According to r2SCAN, ZrVCo2 (Pnma) has a principal component of the electric field gradient at the zirconium site of 3.33 ×10²¹ V/m², a η_Q(Zr) of 0.25, a Zr quadrupolar coupling constant C_Q (absolute value) of 14.2 MHz, a highest Zr NQR frequency of 4.20 MHz, a principal component of the electric field gradient at the vanadium site of 1.10 ×10²¹ V/m² and a η_Q(V) of 0.77.
According to r2SCAN, Pt3Pd2Ni (#15) has a principal component of the electric field gradient at the nickel site of -1.93 ×10²¹ V/m², a η_Q(Ni) of 0.33, a Ni quadrupolar coupling constant C_Q (absolute value) of 7.57 MHz, a highest Ni NQR frequency of 3.85 MHz, a principal component of the electric field gradient at the palladium site of 1.48 ×10²¹ V/m² and a η_Q(Pd) of 0.86.
According to r2SCAN, ZnNiC4N4 (#132) has a principal component of the electric field gradient at the zinc site of -0.79 ×10²¹ V/m², a η_Q(Zn) of 0.00, a Zn quadrupolar coupling constant C_Q (absolute value) of 2.34 MHz, a highest Zn NQR frequency of 0.703 MHz, a principal component of the electric field gradient at the nickel site of -5.08 ×10²¹ V/m² and a η_Q(Ni) of 0.01.
According to r2SCAN, orthorhombic CoSb2 has a principal component of the electric field gradient at the cobalt site of -2.63 ×10²¹ V/m², a η_Q(Co) of 0.79, a Co quadrupolar coupling constant C_Q (absolute value) of 26.8 MHz, a highest Co NQR frequency of 5.35 MHz, a principal component of the electric field gradient at the antimony site of -20.0 ×10²¹ V/m² and a η_Q(Sb) of 0.33.
According to r2SCAN+U+rVV10, Fe2CaCl8 (#15) has a principal component of the electric field gradient at the calcium site of -0.192 ×10²¹ V/m², a η_Q(Ca) of 0.63, a Ca quadrupolar coupling constant C_Q (absolute value) of 0.189 MHz, a highest Ca NQR frequency of 0.039 MHz, a principal component of the electric field gradient at the iron site of -4.59 ×10²¹ V/m² and a η_Q(Fe) of 0.50.
According to r2SCAN+rVV10, Sr2SeS (#166) has a principal component of the electric field gradient at the strontium site of 0.045 ×10²¹ V/m², a η_Q(Sr) of 0.00, a Sr quadrupolar coupling constant C_Q (absolute value) of 0.332 MHz, a highest Sr NQR frequency of 0.055 MHz, a principal component of the electric field gradient at the selenium site of 1.27 ×10²¹ V/m² and a η_Q(Se) of 0.00.
According to r2SCAN+rVV10, C8H12CuN6O4 (#2) has a principal component of the electric field gradient at the copper site of -7.53 ×10²¹ V/m², a η_Q(Cu) of 0.54, a Cu quadrupolar coupling constant C_Q (absolute value) of 40.1 MHz and a highest Cu NQR frequency of 21.0 MHz.
At the r2SCAN+rVV10 level, SnCaS3 (#14) shows a principal component of the electric field gradient at the calcium site of 1.74 ×10²¹ V/m², a η_Q(Ca) of 0.33, a Ca quadrupolar coupling constant C_Q (absolute value) of 1.71 MHz, a highest Ca NQR frequency of 0.363 MHz, a principal component of the electric field gradient at the tin site of -11.3 ×10²¹ V/m² and a η_Q(Sn) of 0.37.
According to r2SCAN, Zr5GeBi3 (#193) has a principal component of the electric field gradient at the germanium site of 10.4 ×10²¹ V/m², a η_Q(Ge) of 0.00, a Ge quadrupolar coupling constant C_Q (absolute value) of 49.2 MHz, a highest Ge NQR frequency of 8.20 MHz, a principal component of the electric field gradient at the bismuth site of 16.1 ×10²¹ V/m² and a η_Q(Bi) of 0.89.
According to r2SCAN+rVV10, defect chalcopyrite Al2CdSe4 has a principal component of the electric field gradient at the cadmium site of 2.90 ×10²¹ V/m², a η_Q(Cd) of 0.00, a principal component of the electric field gradient at the selenium site of -13.1 ×10²¹ V/m² and a η_Q(Se) of 0.41.
At the r2SCAN level, Zn4Sr (#139) shows a principal component of the electric field gradient at the strontium site of 1.17 ×10²¹ V/m², a η_Q(Sr) of 0.00, a Sr quadrupolar coupling constant C_Q (absolute value) of 8.66 MHz and a highest Sr NQR frequency of 1.44 MHz.
According to r2SCAN, SnRh4Sb (#63) has a principal component of the electric field gradient at the tin site of 4.05 ×10²¹ V/m², a η_Q(Sn) of 0.19, a principal component of the electric field gradient at the antimony site of 21.4 ×10²¹ V/m², a η_Q(Sb) of 0.40, a Sb quadrupolar coupling constant C_Q (absolute value) of 281 MHz and a highest Sb NQR frequency of 81.8 MHz.
At the r2SCAN level, Al2CaF8 (#15) shows a principal component of the electric field gradient at the calcium site of -4.14 ×10²¹ V/m², a η_Q(Ca) of 0.06, a Ca quadrupolar coupling constant C_Q (absolute value) of 4.08 MHz and a highest Ca NQR frequency of 0.874 MHz.
According to r2SCAN, Ag3YCa (#63) has a principal component of the electric field gradient at the calcium site of 0.60 ×10²¹ V/m², a η_Q(Ca) of 0.30, a Ca quadrupolar coupling constant C_Q (absolute value) of 0.594 MHz, a highest Ca NQR frequency of 0.126 MHz, a principal component of the electric field gradient at the yttrium site of -1.69 ×10²¹ V/m² and a η_Q(Y) of 0.20.
According to r2SCAN, PtPd2LaGe (#107) has a principal component of the electric field gradient at the lanthanum site of 3.54 ×10²¹ V/m², a η_Q(La) of 0.00, a La quadrupolar coupling constant C_Q (absolute value) of 17.6 MHz, a highest La NQR frequency of 3.77 MHz and a principal component of the electric field gradient at the palladium site of -3.48 ×10²¹ V/m².
At the r2SCAN level, SrMnAl11 (C2/m) shows a principal component of the electric field gradient at the strontium site of -2.31 ×10²¹ V/m², a η_Q(Sr) of 0.20, a Sr quadrupolar coupling constant C_Q (absolute value) of 17.1 MHz, a highest Sr NQR frequency of 2.83 MHz, a principal component of the electric field gradient at the manganese site of 1.50 ×10²¹ V/m² and a η_Q(Mn) of 0.02.
At the r2SCAN level, Ag2SiO3 (#19) shows a principal component of the electric field gradient at the silicon site of -2.54 ×10²¹ V/m² and a η_Q(Si) of 0.91.
At the r2SCAN level, Ni4Sr3Ge4 (#217) shows a principal component of the electric field gradient at the strontium site of -13.5 ×10²¹ V/m², a η_Q(Sr) of 0.00, a Sr quadrupolar coupling constant C_Q (absolute value) of 99.7 MHz, a highest Sr NQR frequency of 16.6 MHz, a principal component of the electric field gradient at the nickel site of 0.12 ×10²¹ V/m² and a η_Q(Ni) of 0.00.
According to r2SCAN+rVV10, InMnYS3 (#62) has a principal component of the electric field gradient at the indium site of 6.36 ×10²¹ V/m², a η_Q(In) of 0.80, an In quadrupolar coupling constant C_Q (absolute value) of 119 MHz and a highest In NQR frequency of 18.7 MHz.
According to r2SCAN, Pd7Co (#139) has a principal component of the electric field gradient at the cobalt site of -3.44 ×10²¹ V/m², a η_Q(Co) of 0.00, a Co quadrupolar coupling constant C_Q (absolute value) of 34.9 MHz and a highest Co NQR frequency of 7.48 MHz.
According to r2SCAN+rVV10, Pb2AgSrCl8 (#10) has a principal component of the electric field gradient at the silver site of -6.85 ×10²¹ V/m², a η_Q(Ag) of 0.06, a principal component of the electric field gradient at the strontium site of 5.17 ×10²¹ V/m², a η_Q(Sr) of 0.10, a Sr quadrupolar coupling constant C_Q (absolute value) of 38.1 MHz and a highest Sr NQR frequency of 6.35 MHz.
According to r2SCAN+U+rVV10, V16CrO41 (#25) has a principal component of the electric field gradient at the chromium site of -6.95 ×10²¹ V/m², a η_Q(Cr) of 0.73, a Cr quadrupolar coupling constant C_Q (absolute value) of 25.2 MHz and a highest Cr NQR frequency of 13.7 MHz.
At the r2SCAN+rVV10 level, SnAlTlTe3 (#63) shows a principal component of the electric field gradient at the tin site of 3.62 ×10²¹ V/m² and a η_Q(Sn) of 0.23.
At the r2SCAN+U level, NpAcO4 (#15) shows a principal component of the electric field gradient at the actinium site of -17.2 ×10²¹ V/m² and a η_Q(Ac) of 0.13.